DFT results

Calculations on C14H24N2O16S2 (P-1) with r2SCAN+rVV10 yield an effective electron mass in the a direction of 12 m₀.

With r2SCAN+rVV10, we obtain for rhombohedral SrNa4As2 (R-3m) a conduction-band effective mass parallel to the ab plane of 0.15 m₀ and an electron effective mass along c of 0.11 m₀.

Calculations on CaVP4O12 (C2/c) with r2SCAN+U yield an effective mass of electrons at an angle of 18° to the normal of the (100) plane of 0.51 m₀, an electron effective mass along b of 0.53 m₀ and a m_e* at 18° from c of 0.59 m₀.

Calculations on Co2P2O7 (C2/c) with r2SCAN+U yield an electron effective mass along b of 16 m₀ and an effective electron mass in the a direction of 23 m₀.

Calculations on monoclinic CeHCl5 (C2/c) with r2SCAN+rVV10 yield an electron effective mass at 2° from [101] of 24 m₀.

With r2SCAN+rVV10, we obtain for Ba8AgBi5 (I-4) a conduction-band effective mass parallel to the ab plane of 8.2 m₀ and an electron effective mass along c of 0.55 m₀.

Calculations on orthorhombic OsSr2RbO5 (Immm) with r2SCAN meta-GGA yield an effective electron mass in the a direction of 0.75 m₀, an electron effective mass along c of 11 m₀ and an electron effective mass along b of 28 m₀.

With r2SCAN+rVV10, we obtain for Rb2TbDyS4 (P2/m) a m_e* at 2° from the ab-plane normal of 0.68 m₀ and an effective mass of electrons in the plane perpendicular to that direction of 0.49 m₀.